First-principles data

Formula  Symmetry  System  Method  Paramagnet's gap by DMFT on the frontier bands [eV]  Paramagnet's lasting local moment along one axis by DMFT on the frontier bands [μB]
V2Si2O7  P-1, No. 2  u: 4.6, j: 0.5, bands: r2scan, kelvin: 600  r2SCAN+DMFT on the frontier bands at 600 K with U = 4.6 eV and J = 0.5 eV, paramagnetic  2.96  2